Q: What does BLYP give for half-Heusler ScNiSb (F-43m)?
A: The calculated lowest direct bandgap is 1.173 eV.

Task: estimate the HSE06 with spin–orbit coupling result for electrons in Mg2CdZn2S5 (I-4m2).
Answer: thermopower at 600 K for a doping level of 1e+18 cm⁻³ -395 uV/K, thermopower at 600 K for a doping level of 1e+19 cm⁻³ -206 uV/K and thermopower at 600 K for a doping level of 1e+20 cm⁻³ -66 uV/K

Q: What does DFT (r2SCAN) give for CuMgPdO4 (Imma)?
A: The elastic modulus c44 is 59.9 GPa, the elastic modulus c55 is 62.1 GPa and the elastic modulus c66 is 23.6 GPa.

Task: estimate the r2SCAN+rVV10 result for CsKI2 (R-3m).
Answer: average volume per atom 49.3 Å³ per atom

Q: What does r2SCAN+rVV10 give for the rubidium potassium cadmium iodide RbKCdI4 (P21/m)?
A: The E_hull is 15 meV/atom, the E_coh per atom is 2.55 eV/atom, the density is 4.08 g/cm3 and the ΔEf with SOC is -1.262 eV/atom.

Task: estimate the DFT (r2SCAN) result for the protactinium ruthenium hydride PaRu3H (Pm-3m).
Answer: imaginary part of the interband dielectric function at 3 eV 14 and imaginary part of the interband dielectric function at 5 eV 14

Q: What does r2SCAN with spin–orbit coupling give for mobile holes (h⁺) in Ag2CdSiTeS3 (Cm) (remark: The undoped crystal's own electrons and holes change the coefficient by 10 μV/K or more up to 10¹⁸ per cm³ at 900 K, and the second set's often at heavier doping and lower temperature too. Those values hang on the gap, and on giving electrons and holes the same relaxation time. r2SCAN usually makes a gap too narrow. HSE06 gives these bands a gap of 1.49 eV)?
A: The (PF/τ)_max (300 K) is 12 ×10¹⁰ W/(m K² s), the (PF/τ)_max (600 K) is 28 ×10¹⁰ W/(m K² s) and the (PF/τ)_max (900 K) is 38 ×10¹⁰ W/(m K² s).

Task: estimate the DFT (r2SCAN) result for the potassium palladium fluoride KPdF5 (C2/c).
Answer: valence-band separation Ev1 − Ev2 0.00 eV